Computed values

Task: estimate the r2SCAN result for Y5Ir2Te2 [Cmce] (remark: the magnetic order is undecided).
Answer: total magnetic moment 0.98 μB per formula unit

Q: What does r2SCAN+rVV10 give for NiH6C4O6 [P2_1/c]?
A: The total magnetic moment is 0.00 μB per formula unit.

Task: estimate the r2SCAN result for Ti6NbNi5 [Cmmm].
Answer: total magnetic moment 0.00 μB per formula unit

Q: What does r2SCAN+rVV10 give for TlIn7P8 [P3m1]?
A: The total magnetic moment is 0.00 μB per formula unit.

Task: estimate the r2SCAN+rVV10 result for KNaCl2 [Pmmn].
Answer: total magnetic moment 0.00 μB per formula unit

Task: estimate the r2SCAN+rVV10 result for C14H16CuN4O5 [P-1].
Answer: total magnetic moment 0.00 μB per formula unit

Task: estimate the r2SCAN+U result for ZnFe(CO3)2 [R-3].
Answer: total magnetic moment 0.00 μB per formula unit

Task: estimate the BEEF-vdW result for CoPt6In [P4/mmm] (remark: not the ground state).
Answer: total magnetic moment 3.43 μB per formula unit

Q: What does r2SCAN give for La12Ce4OTe31 [Cm] (remark: the magnetic order is undecided)?
A: The total magnetic moment is 0.00 μB per formula unit.

Task: estimate the r2SCAN+rVV10 result for Na2CdSe2 [Ibam].
Answer: total magnetic moment 0.00 μB per formula unit

Task: estimate the r2SCAN+rVV10 result for HOF [P2_12_12_1].
Answer: total magnetic moment 0.00 μB per formula unit

Q: What does r2SCAN give for Li2PdTe [Fm-3m]?
A: The total magnetic moment is 0.00 μB per formula unit.

Q: What does PBEsol give for Fe3N [P6322]?
A: The total magnetic moment is 5.80 μB per formula unit.

Q: What does AM05 give for VFe [Pm-3m]?
A: The total magnetic moment is 0.75 μB per formula unit.

Q: What does r2SCAN give for ZnRhF7 [Imma] (remark: the magnetic order is undecided)?
A: The total magnetic moment is 2.00 μB per formula unit.

Task: estimate the r2SCAN+U result for Na2UF6 [P-1] (remark: the magnetic order is undecided).
Answer: total magnetic moment 2.00 μB per formula unit

Q: What does r2SCAN give for Mn2Pt3Al [Cmmm]?
A: The total magnetic moment is 0.00 μB per formula unit.

Q: What does r2SCAN give for magnesium orthogermanate (Mg2GeO4) [Imma]?
A: The total magnetic moment is 0.00 μB per formula unit.

Q: What does r2SCAN+rVV10 give for Pb4SnTeS4 [R3m]?
A: The total magnetic moment is 0.00 μB per formula unit.

Q: What does HISS give for chromium diselenide (CrSe2) [Pa-3] (remark: another spin order may be lower)?
A: The total magnetic moment is 2.01 μB per formula unit.

Task: estimate the r2SCAN result for Hf2CuGaGe2 [Immm].
Answer: total magnetic moment 0.00 μB per formula unit

Task: estimate the r2SCAN result for cubic spinel cadmium orthogermanate.
Answer: total magnetic moment 0.00 μB per formula unit

Q: What does r2SCAN+U give for Ge2VO6 [P42/mnm]?
A: The total magnetic moment is 0.00 μB per formula unit.

Task: estimate the r2SCAN result for TaWB2 [Amm2].
Answer: total magnetic moment 0.00 μB per formula unit

Q: What does AM05 give for NiB2SiO6 [R-3]?
A: The total magnetic moment is 2.0 μB per formula unit.

Q: What does HSE06 give for CuBe2BS4 [Pc]?
A: The total magnetic moment is 0.00 μB per formula unit.

Q: What does r2SCAN give for AgAsO3 [R-3]?
A: The total magnetic moment is 0.00 μB per formula unit.

Q: What does r2SCAN give for GeTe3 [P3m1]?
A: The total magnetic moment is 0.00 μB per formula unit.

Q: What does HSE06 give for KCoO2 [P4/nmm] (remark: not the ground state)?
A: The total magnetic moment is 4.0 μB per formula unit.

Task: estimate the HSE06 result for Ti2MnB6 [R-3m] (remark: another spin order may be lower).
Answer: total magnetic moment 3.29 μB per formula unit

Task: estimate the r2SCAN result for Ba10LaEu [I4/mmm] (remark: another spin order may be lower).
Answer: total magnetic moment 8.06 μB per formula unit

Task: estimate the r2SCAN+U result for NiCr2O7 [I41/a] (remark: the magnetic order is undecided).
Answer: total magnetic moment 2.0 μB per formula unit